First-principles data

PBEsol gives Pt3Pd3Ag3In2Si in Cmm2, No. 35 (remark: without LO-TO splitting) a highest optical phonon frequency at Γ of 310 cm^-1.
r2SCAN predicts that CmCl3 in P63/m (+3.6% shear strain between [11-20] and [1-100]) (remark: without LO-TO splitting) has a highest optical phonon frequency at Γ of 263 cm^-1.
r2SCAN predicts that ordered NbW0.2Mo0.8 in P4/mmm, No. 123 (remark: without LO-TO splitting) has a highest optical phonon frequency at Γ of 261 cm^-1.
PET-OMat-S (machine-learned potential) predicts that K3In2Br5 in I4/mmm (remark: without LO-TO splitting) has a highest optical phonon frequency at Γ of 127 cm^-1.